First-principles data

magnesium cadmium chromium oxide (MgCdCr$_{4}$O$_{8}$) [F-43m]; PBEsol+DMFT at 600 K, paramagnetic; largest instantaneous local moment along one axis by DMFT: 3.06 μB; paramagnet's largest lasting local moment along one axis by DMFT: 2.9 μB; gap of the paramagnet by DMFT: 2.9 eV